Formula & Symmetry & System & Theory & Remark & Result & measured \\
\hline
Rb3NaAuICl2 & Pm & +1.5% shear strain between [100] and [010] & DFT (PBEsol) & - & E_strained − E_unstrained 0.148 meV atom⁻¹; σ_shear 0.088 GPa & - \\
Pd2Zn2In & P4/mbm & - & DFT (r2SCAN) & - & compression modulus 119 GPa & - \\
V2RuIr & Immm & - & DFT (r2SCAN) & - & ρλ figure of merit along the worst transport axis 24.3 ×10⁻¹⁶ Ω m² & - \\
Cs2TeI6 & Fm-3m & conduction electrons & HSE06 with spin–orbit coupling & - & thermopower S with 1e+18 carriers/cm³ at 300 K -453 μV K⁻¹; thermopower S with 1e+19 carriers/cm³ at 300 K -259 μV K⁻¹; thermopower S with 1e+20 carriers/cm³ at 300 K -97 μV K⁻¹; thermopower S with 1e+21 carriers/cm³ at 300 K -21 μV K⁻¹ & - \\
BaPdSb & P-6m2 & - & r2SCAN+rVV10 & - & compression modulus 58 GPa & - \\
Na4Zr5O12 & P-3m1 & - & DFT (r2SCAN) & - & energy above the ground-state hull 91 meV atom⁻¹; cohesion energy 6.30 eV per atom; density 4.10 g/cm3 & - \\
PrCuAl3 & I4mm & - & DFT (r2SCAN) & - & Pr 5d PDOS at EF (states/eV/Pr atom) 0.50; Cu 3d PDOS at EF (states/eV/Cu atom) 0.059; Al 3p PDOS at EF (states/eV/Al atom) 0.17 & - \\
C16H12FeN8 & C2/c & - & r2SCAN+rVV10 shifted to the HSE06 gap & - & n at 589 nm along the indicatrix axis 14° from the crystallographic c axis 1.80; real part of the refractive index for E ∥ b at 589 nm 1.87; index of refraction at 47° to the a-axis for a wavelength of 589 nm 1.97 & - \\
ScCo2Al5 & I4/mmm & - & PET-OMat-S (machine-learned potential) & - & min. optical phonon freq. at Γ (imag. as negative) 170.3 1/cm & - \\
Gd2Rh2Cd & Immm & - & DFT (r2SCAN) & - & heat of formation -0.68 eV per atom & - \\
AlPS4 & P222 & - & rev-vdW-DF2 & - & relative total energy (I-4 phase taken as zero) 25.13 meV atom⁻¹ & - \\
PtOF2 & Pca21 & - & r2SCAN+rVV10 & - & single-layer electron affinity 8.22 eV; monolayer thickness t (top to bottom atomic plane) 5.71 Å; lattice strain on going from bulk to free-standing monolayer 0.0 %; interlayer spacing in the crystal 7.48 Å; shortest interlayer contact 2.64 Å & - \\
K3Pb2Cl8 & P-1 & - & r2SCAN+rVV10 shifted to the HSE06 gap & - & long-wavelength limit of the optical refractive index n∞ 1.80; high-frequency dielectric constant 3.22; RI at 589 nm 1.80; long-wavelength refractive-index anisotropy 0.150; Δn(589 nm) 0.095; direct-transition absorption onset at α = 1 × 10⁴ cm⁻¹ 0.95 eV & - \\
HfRu6P4 & P-6m2 & - & DFT (r2SCAN) & - & shortest Ru–P distance 2.27 Å; shortest Hf–P distance 2.90 Å & - \\
Ac2Ni2Br & R-3m & - & r2SCAN+rVV10 & - & ωp 2.42 eV; rms Fermi velocity ⟨v_F²⟩^(1/2) 2.80 ×10⁵ m/s; ρλ 25.8 ×10⁻¹⁶ Ω m²; lowest Drude plasma frequency 1.36 eV; ωp,max 2.80 eV; resistivity–mean free path product along the best axis 19.5 ×10⁻¹⁶ Ω m² & - \\
Ta2Ni on AlGaAs2(110) & - & - & r2SCAN with HSE06 band edges & this method failed its lab check & Schottky barrier Φn 0.87 eV; Schottky barrier Φp 0.87 eV & - \\
BaMg2Bi2 & P-3m1 & interstitial Ba & r2SCAN+rVV10 with HSE06 band edges & further charges may be stable & (+/2+) level relative to the valence band maximum 1.10 eV; (+/2+) level's depth below the conduction band minimum 0.02 eV; (0/+) level relative to the valence band maximum 1.12 eV; donor ionization energy (0/+) 0.00 eV & - \\
FeCoPt2 & Cmmm & - & DFT (r2SCAN) & - & net spin moment 1.52 μ_B/atom & - \\
Cd3Zn2Se2Te3 & R3m & ε_biax = +1.5% in the (0001) plane & DFT (PBEsol) & - & E_strained − E_unstrained 3.508 meV atom⁻¹; mean biaxial stress (tension positive) 1.266 GPa & - \\
Y4O4S3 & Amm2 & - & r2SCAN+rVV10 & - & rigidity modulus 51 GPa; Young's modulus (Y) 131 GPa & - \\
body-centered cubic Mo & - & neutral vacancy (V(Mo)), under molybdenum-rich conditions & DFT (r2SCAN) & - & defect formation enthalpy ΔHf 3.04 eV & Mo (Im-3m): vacancy formation energy = 3.2 eV (monovacancy formation enthalpy, quenching) \\
Ba2GaSbO & P21/m & - & HSE06 with spin–orbit coupling & - & intrinsic S(300 K) along the σ_max axis -386 μV K⁻¹; intrinsic S(600 K) along the σ_max axis -248 μV K⁻¹; intrinsic S(900 K) along the σ_max axis -188 μV K⁻¹; thermopower S at 300 K (undoped, direction of second-highest electrical conductivity) -444 μV K⁻¹; thermopower S at 600 K (undoped, direction of second-highest electrical conductivity) -201 μV K⁻¹; thermopower S at 900 K (undoped, direction of second-highest electrical conductivity) -124 μV K⁻¹ & - \\
YIn4N5 & R3m & - & DFT (r2SCAN) & - & calculated band gap Eg 0.40 eV & - \\
Ca2Co5B4 & Fmmm & - & DFT (r2SCAN) & - & unscreened plasma energy of the conduction electrons 2.94 eV; unscreened plasma energy (minimum over polarisation directions) 2.70 eV; lowest volume plasmon energy Ep 16.41 eV; absorptance averaged over the solar spectrum in the opaque limit 48 %; VLT (10 nm film) 30 %; spectral width of the indefinite-permittivity range 0.00 eV & - \\
InSbS3 & Pnma & - & the study of doping limits (r2SCAN, against HSE06's band edges) & - & n-type Fermi-level pinning position below the conduction band edge 0.26 eV; E_pin(p-type) − E_VBM 0.80 eV & - \\
Ga5As3S3 & Pmm2 & - & r2SCAN+rVV10 & - & density 4.50 g/cm3; energy above the lowest-energy combination of other phases 23 meV atom⁻¹; cohesion energy 3.64 eV per atom & - \\
SrLa3Zn2 & P4/mmm & - & PET-OMAD-S (machine-learned potential) & - & compression modulus 28 GPa & - \\
K2Si4O9 & P-1 & - & DFT (r2SCAN) & - & density 2.35 g/cm3; energy above the lowest-energy combination of other phases -4 meV atom⁻¹; cohesion energy 5.92 eV per atom & K2Si4O9 (phase not stated): density = 2.335 g/cm³ \\
CdThV2O8 & I-4m2 & - & hybrid DFT (HSE06) & - & calculated smallest direct gap 4.61 eV; calculated SOC-corrected band gap 4.62 eV; calculated SOC-corrected minimum direct gap 4.62 eV & - \\
Al8SbAs7 & F-43m & Al vacancy (V(Al)), at (0.13, 0.13, 0.13) on a 16e lattice site & hybrid DFT (HSE06) & further charges may be stable & (+/3+) level relative to the valence band maximum 0.38 eV; (+/3+) level's depth below the conduction band minimum 1.31 eV; (−/+) level relative to the valence band maximum 0.86 eV; (−/+) level's depth below the conduction band minimum 0.83 eV; (2−/−) level relative to the valence band maximum 1.01 eV; (2−/−) level's depth below the conduction band minimum 0.69 eV & - \\
amorphous Hf51Nb31Y18 oxide & - & - & r2SCAN+rVV10 & a learned potential made the glass & density 7.14 g/cm3 & - \\
NiAs-type IrSn & - & (110) surface, thickness t = 10.4 Å & hybrid DFT (HSE06) & doubtful: it includes the strain energy of another functional's geometry & E_surf 1.33 J m-2 & - \\